First-principles data

Crystal; Space group; Theory; Result
GaAl₃As₄; P3̄m1; HSE06; "unit cell volume 146.4 Å³; number of formula units Z 1; volume per atom 18.30 Å³"
YVIr2Al; I-4m2; r2SCAN; "unit cell volume 178.1 Å³; number of atoms in the cell 10; volume per atom 17.81 Å³"
Bi₂SnSe₄; R3̄m; HSE06+D3; "unit cell volume (hexagonal axes) 566.6 Å³; number of formula units Z 3"
V₃Ni₂; C2/c; r2SCAN; "volume of the unit cell 240.4 Å³; number of atoms in the cell 20"
IrCu₃; Pmmm; r2SCAN+SOC; unit cell volume (4 atoms) 49.41 Å³
ReBe3; Pm-3m; r2SCAN; "cell volume 38.36 Å³; number of atoms in the cell 4"
MgZr₃C; Cmcm; r2SCAN; "volume of the conventional unit cell 388.4 Å³; number of atoms in the cell 20; volume per atom 19.42 Å³"
C₇H₄N₃OTl; P1̄; r2SCAN+rVV10; "unit cell volume (Z = 2) 371.8 Å³; volume per atom 11.62 Å³"
H₂InIBr₄; P1; MACE-MPA-0+D3(BJ) (machine-learned potential); "conventional cell volume (8 atoms) 244.2 Å³; volume per atom 30.53 Å³"
Hf₃Ta₃Si₄; Amm2; r2SCAN; volume of the conventional unit cell (Z = 2) 333.2 Å³
Sr₅V₃O₁₃; P6₃/m; HSE06; "cell volume V 655.6 Å³; number of atoms in the cell 42; volume per atom 15.61 Å³"
CoNi₃Si₈; Pmmm; PBE; "cell volume V 158.2 Å³; number of formula units Z 1"
La₂NiSi₃; Pmm2; r2SCAN+rVV10; "conventional cell volume 125.2 Å³; number of atoms in the cell 6"
Sn₂Ta₂Se₇Te; Pm; rev-vdW-DF2; "unit cell volume 299.1 Å³; number of formula units Z 1"
V₃Fe; Fm3̄m; SevenNet-0 (machine-learned potential); "cell volume V (16 atoms) 198.3 Å³; volume per atom 12.40 Å³"
SnMoTe₄; P3m1; rev-vdW-DF2; unit cell volume (Z = 1) 169.6 Å³
gamma′-Pt₃Al; -; optB88-vdW; "unit cell volume 60.54 Å³; number of formula units Z 1; volume per atom 15.14 Å³"
LiYS₂; I4₁/amd; SCAN+rVV10; "unit-cell volume 323.8 Å³; number of atoms in the cell 16"
Hf2IrN2; I4/mmm; r2SCAN; "conventional cell volume (10 atoms) 122.7 Å³; volume per atom 12.27 Å³"
AuGa₃; Amm2; PBEsol; unit cell volume (Z = 2) 140.8 Å³
rhombohedral Al4C3; R-3m; PBEsol; "volume of the conventional unit cell (hexagonal axes) 241.0 Å³; number of atoms in the cell 21; volume per atom 11.48 Å³"
Mg₂Zn₂S₃Te; Pmmm; r2SCAN; "volume of the conventional unit cell 151.5 Å³; number of formula units Z 1"
Sc7V9O24; P1; r2SCAN+U+rVV10; cell volume (40 atoms) 438.8 Å³
LuRh₂As₂; I4/mmm; r2SCAN; "cell volume 171.5 Å³; number of atoms in the cell 10"
TiNbNi₄Al₂; P4/mmm; PET-OMat-S (machine-learned potential); "cell volume (8 atoms) 104.8 Å³; volume per atom 13.10 Å³"
Cu2MoBr6; R-3; rVV10; unit cell volume (hexagonal axes, 27 atoms) 705.2 Å³
Co₃Te₄; Fd3̄m; r2SCAN; "conventional cell volume 1225 Å³; number of atoms in the cell 56"
Hf₂ZrTiN₄; R3̄m; r2SCAN+rVV10; "conventional cell volume (hexagonal axes) 267.8 Å³; number of formula units Z 3; volume per atom 11.16 Å³"
K2TeI6; P21/c; r2SCAN+rVV10; "unit cell volume (Z = 2) 740.2 Å³; volume per atom 41.12 Å³"
Sc₅PtSb₃; P6₃/mcm; PBE; "volume of the unit cell 391.7 Å³; number of formula units Z 2"
BiAs₃S₆; Pmc2₁; PET-OMAD-S+D3(BJ) (machine-learned potential); "unit cell volume 406.0 Å³; number of atoms in the cell 20"
Hf2Ag; I4/mmm; PBEsol; conventional cell volume (Z = 2) 119.0 Å³